First-principles data

Q: What does DFT (LDA) give for rock-salt CsBr in Fm-3m?
A: The bulk modulus is 17 GPa.
Experiment gives CsBr (Pm-3m) a bulk modulus of 15.8 GPa.